Cs2Yb2BiAs (P4mm) by DFT-HSE06 => calculated band gap 1.4 eV
NbAg3 (P4/nmm), -0.5% uniaxial strain along [001] by DFT-HSE06 => calculated band gap 0.0 eV
(11-20) hexagonal Y4SnC2Bi surface (P-6m2, no. 187), 3.6 Å thin film by HISS (remark: doubtful) => calculated band gap 0.5 eV
tetragonal ScTi2ZnC (P4/mmm, no. 123) by DFT-r2SCAN => calculated band gap 0.0 eV
trigonal CuCr4VS8 (P3m1, no. 156) by DFT-HSE06 => calculated band gap 1.1 eV
orthorhombic Ti3AlB4 (Pmmm, no. 47) by DFT-HSE06 => calculated band gap 0.0 eV
rhombohedral RbLaO2 (R-3m, no. 166) by HSE06@PBE => calculated band gap 4.9 eV
tetragonal Ba4MgAg (P4/mmm, no. 123) by DFT-r2SCAN => calculated band gap 0.0 eV
monoclinic NaHSe (P21/m, no. 11) by DFT-HSE06 => calculated band gap 3.5 eV
Li6TeO6 (R-3) by DFT-PBEsol => calculated band gap 3.4 eV
TaNb2Mo3 (Amm2), (010) surface, 4.8 Å film by HSEsol => calculated band gap 0.0 eV
Ba4Ti3O10 (Fmm2) by DFT-HSE06 => calculated band gap 3.9 eV